DFT results

When niobium gallium carbide (space group R3m) is calculated with DFT-PBEsol, the cell volume V (hexagonal axes, 12 atoms) is 169.7 Å³. When Cd2SeTe (space group R3m) is calculated with DFT-r2SCAN, the cell volume V (hexagonal axes, 12 atoms) is 384.0 Å³ and the volume per atom is 32.00 Å³. When Sn₃TiS₈ (space group R-3m) is calculated with DFT-r2SCAN, the cell volume V (hexagonal axes, Z = 3) is 824.0 Å³. When GeSn₂ZnO₄ (space group P4mm) is calculated with optB88-vdW, the cell volume V (Z = 1) is 143.0 Å³ and the volume per atom is 17.87 Å³. We ran DFT-PBEsol on AlGa₃Sb₂As₂ (space group P3m1) and found that its cell volume V is 206.4 Å³ and its number of atoms in the cell is 8. When GaPtMo₆ (space group Pm-3) is calculated with OFR2, the cell volume V (Z = 1) is 121.1 Å³ and the volume per atom is 15.13 Å³. We ran DFT-r2SCAN on Ba3Y (space group Pmm2) and found that its cell volume V is 207.6 Å³ and its number of atoms in the cell is 4. We ran DFT-HSE06 on CoV₂Ti (space group Immm) and found that its cell volume V is 103.4 Å³ and its number of formula units Z is 2. We ran DFT-PBEsol on ReTaN₂ (space group P-6m2) and found that its cell volume V is 41.04 Å³ and its number of formula units Z is 1. When LiBa4B3N6 (space group Im-3m) is calculated with DFT-r2SCAN, the cell volume V (Z = 2) is 485.2 Å³. We ran SevenNet-l3i5 (machine-learned potential) on hexagonal pentaniobium trisilicide and found that its cell volume V is 263.8 Å³ and its number of atoms in the cell is 16. When SrVAs2 (space group I4/mmm) is calculated with DFT-PBEsol, the cell volume V is 334.1 Å³, the number of formula units Z is 4 and the volume per atom is 20.88 Å³.